Computed values

Sn₂Pt₂Ba (No. 12) by DFT (r2SCAN) → ρλ along the worst axis 24.9 ×10⁻¹⁶ Ω m²
Ni₂Dy₅Sb (No. 140) by DFT (r2SCAN) → ρλ along the worst axis 28.6 ×10⁻¹⁶ Ω m²
LiSrMgAu2 (I-4m2) by DFT (r2SCAN) → ρλ along the worst axis 17.9 ×10⁻¹⁶ Ω m²
Au₇Mg₃ (No. 12) by DFT (r2SCAN) → ρλ along the worst axis 14.1 ×10⁻¹⁶ Ω m²
Al₄GaRhSc (No. 123) by DFT (r2SCAN) → ρλ along the worst axis 21.1 ×10⁻¹⁶ Ω m²
Y2Cu2Ge3 (Cmcm) by DFT (r2SCAN) → ρλ along the worst axis 72.5 ×10⁻¹⁶ Ω m²
Ni₁₂La₂Si₇ (No. 174) by DFT (r2SCAN) → ρλ along the worst axis 63.9 ×10⁻¹⁶ Ω m²
PtRh₂LaB (No. 123) by DFT (r2SCAN) → ρλ along the worst axis 70.3 ×10⁻¹⁶ Ω m²
IrSr₂Ba (No. 8) by r²SCAN+rVV10 → ρλ along the worst axis 48.5 ×10⁻¹⁶ Ω m²
Sn₂Mn (No. 140) by DFT (r2SCAN) → ρλ along the worst axis 26.5 ×10⁻¹⁶ Ω m²
Os₂GdB₂ (No. 70) by DFT (r2SCAN) → ρλ along the worst axis 46.5 ×10⁻¹⁶ Ω m², transport spin polarisation -12 %
Y3Ir2Ga9 (Immm) by DFT (r2SCAN) → ρλ along the worst axis 36.8 ×10⁻¹⁶ Ω m²